compound & space group & theory & remark & net moment per formula unit [μB] \\
\hline
FHfN & Pmmn & r²SCAN+D4 & - & 0.00 \\
P3Te2Zr4 & P-3m1 & r²SCAN+D4 & - & 0.00 \\
RbFeF5 & Cm & r²SCAN+U & the magnetic order is undecided & 4.00 \\
Li4Eu3Sb4 & Immm & r²SCAN+rVV10 & - & 20.7 \\